[r2SCAN meta-GGA] hexagonal TiCoGe (P-62m) (remark: doubtful): cell volume = 121.7 Å³, number of atoms in the cell = 9, volume per atom = 13.53 Å³
[DFT (PBEsol)] tetragonal BeCd3Se4 (I-42m): cell volume (Z = 2) = 395.7 Å³
[mBEEF] tetragonal MgBeSnPbAs4 (I-4): cell volume (16 atoms) = 406.2 Å³, volume per atom = 25.39 Å³
[r2SCAN meta-GGA] orthorhombic CsAlSe2 (Ama2): cell volume = 620.7 Å³, number of atoms in the cell = 16
[r2SCAN meta-GGA] orthorhombic PbHg4Se5 (Imm2): cell volume = 626.9 Å³, number of atoms in the cell = 20
[r2SCAN meta-GGA] tetragonal Ni13Pd2Al4Si (P4/m): cell volume (Z = 1) = 227.0 Å³
[rev-vdW-DF2] orthorhombic ZrSb (Cmcm): cell volume (Z = 12) = 562.6 Å³
[r2SCAN meta-GGA] PdAs2 (Pnnm): cell volume (Z = 2) = 113.0 Å³, volume per atom = 18.83 Å³
[DFT-LDA] Te (C2/m) (remark: doubtful: it relaxed to a cell whose proportions differ from the given one's by over 8%): cell volume = 188.3 Å³, number of atoms in the cell = 6, volume per atom = 31.38 Å³
[HSE06 hybrid DFT] Pd5CdP (P4/mmm): cell volume = 108.2 Å³, number of atoms in the cell = 7, volume per atom = 15.46 Å³
[HSEsol] monoclinic In3AsTe3 (Cm): cell volume (14 atoms) = 459.1 Å³
[r2SCAN meta-GGA] rhombohedral Sr3ZnPtO6 (R-3c): cell volume (hexagonal axes, 66 atoms) = 897.6 Å³
[r2SCAN meta-GGA] TaWMoP3 (R3): cell volume (hexagonal axes) = 267.7 Å³, number of atoms in the cell = 18, volume per atom = 14.87 Å³
[r²SCAN+rVV10] tetragonal CsRb2Ag2Cl7 (I4/mmm): cell volume = 674.6 Å³, number of formula units Z = 2
[DFT-LDA] cubic NbRu2Li (Fm-3m): cell volume = 214.9 Å³, number of formula units Z = 4
[vdW-DF3-opt2] orthorhombic TiSSe (Pmn21): cell volume = 246.8 Å³, number of atoms in the cell = 12, volume per atom = 20.56 Å³